| Compound | Symmetry | Method | Result |
|---|---|---|---|
| TaFeB3 | Cmcm | r2SCAN | cell volume V 175.0 Å³; number of atoms in the cell 20 |
| beta-manganese monoboride | - | optB86b-vdW | cell volume V (8 atoms) 66.08 Å³ |
| BiIn3Te6 | P21/m | r2SCAN+rVV10 | cell volume V 731.8 Å³; number of formula units Z 2 |
| Cd2O3Zn | Immm | MACE-MPA-0 (machine-learned potential) | cell volume V (Z = 2) 149.3 Å³ |
| AgF8La2 | C2/m | r2SCAN | cell volume V 365.7 Å³; number of atoms in the cell 22 |
| Ba2Cd2Cu2S5 | C2/m | r2SCAN | cell volume V 509.3 Å³; number of formula units Z 2; volume per atom 23.15 Å³ |
| Sr2SnRuO6 | P4/mmm | SevenNet-l3i5 (machine-learned potential) | cell volume V (10 atoms) 133.3 Å³ |
| Cu2GaAlO4 | P-3m1 | LDA | cell volume V 81.40 Å³; number of formula units Z 1 |
| HfO8Ti2W | Imm2 | r2SCAN | cell volume V 269.3 Å³; number of formula units Z 2 |
| CaGe2O6Sr | C2/c | r2SCAN | cell volume V 574.0 Å³; number of formula units Z 4 |
| AuCuFe2O4 | P-6m2 | PET-OMat-S (machine-learned potential) | cell volume V (Z = 1) 98.38 Å³ |
| LiBiO3 | R-3c | SevenNet-l3i5 (machine-learned potential) | cell volume V (hexagonal axes) 377.3 Å³; number of atoms in the cell 30 |
| As2CuSr2Zn | P-6m2 | HSE06 | cell volume V (Z = 1) 141.1 Å³ |
| LuSe5 | Cmcm | r2SCAN+D3(BJ) | cell volume V (24 atoms) 641.9 Å³ |
| SrCaZnGa | Amm2 | r2SCAN | cell volume V (8 atoms) 227.5 Å³ |
| CrN2S2Tb2 | I4/mmm | r2SCAN | cell volume V 212.8 Å³; number of formula units Z 2 |